Calculated properties

With r2SCAN+rVV10, we obtain for FeCo(110) [Pm-3m]/CaZrO3(100) [Pnma], lattice match 2 a shortest distance across of 2.06 Å and an interface dipole of 1.89 eV. Calculations on AuGeP2 (space group I-42d) with r2SCAN yield a unscreened plasma energy of free electrons of 3.92 eV, a lowest plasmon of 17.44 eV, a sunlight absorbed by an opaque piece of 54 %, a daylight through a 10 nm film of 46 %, a width of hyperbolic range of 0.00 eV and a mean interband ε2 from 800 to 2500 nm of 15. With r2SCAN, we obtain for HfZr5N5 (space group No. 12) a resistivity times mean free path along worst axis of 21.5 ×10⁻¹⁶ Ω m². Calculations on BiNbO5 (space group No. 2) with r2SCAN yield a net moment of 0.00 μB/atom.